Computed values

We ran r2SCAN on Co$_{15}$V$_2$Y$_2$ in R-3m and found that its spin polarization ratio at the Fermi level is -51 %.